Task: estimate the PBEsol result for Br₄IIn₄Tl (Imm2, No. 44).
Answer: mean nearest-neighbour (NN) distance of bromine for a coordination number of 6 3.268 Å